## Pb2CdI6 (space group P-31m), sheet, 1 layer
rev-vdW-DF2 results
cleavage energy Ecl: 0.17 J/m^2

## Nb2MnNi9 (space group P4/mmm)
r2SCAN meta-GGA results
N_4d(EF) of Nb in states/(eV·Nb atom): 0.58
N_3d(EF) of Mn in states/(eV·Mn atom): 0.031
N_3d(EF) of Ni in states/(eV·Ni atom): 0.15

## Mn2TaGa (space group P4/mmm)
r2SCAN meta-GGA results
density of states at the Fermi level with spin-orbit coupling: 0.59 per eV per atom

## Au5Sn (space group Cmmm)
r2SCAN meta-GGA results
average interband contribution to Im(ε) in the 800–2500 nm range: 43

## V4Mo3Fe (space group P4/mmm)
LAK results
remark: doubtful: it includes the strain energy of another functional's geometry
ΔHf: -0.07 eV per atom

## monoclinic MoTe2(001)/orthorhombic SiB3(010) interface
r2SCAN+rVV10 results
remark: this method failed a lab check: work of separation
work of separation: 0.51 J/m^2

## CsBa2I5 (space group Immm)
r2SCAN+rVV10 results
mh* (∥ a): 5.8 m₀
hole effective mass along the b axis: 9.0 m₀
hole effective mass along the c axis: 15 m₀

## HfVI6 (space group P-31m)
rVV10 results
remark: not the ground state; doubtful: the gap is so narrow that the bands may be inverted
conduction-band effective mass: 0.72 m₀